Simulation summary

STO (#140), nitrogen–vacancy pair moving on the oxygen sublattice, tetragonal, +1 charge state by HSE06 hybrid DFT (remark: The test that the top is a first-order saddle didn't settle) → E_m (3D) 1.43 eV, energy at the top of the highest solute-atom jump 1.44 eV
wurtzite MgSe (P63mc), Se migration by the interstitial mechanism, path: the easiest by r2SCAN+rVV10 on a learned potential's paths → barrier height for migration 0.48 eV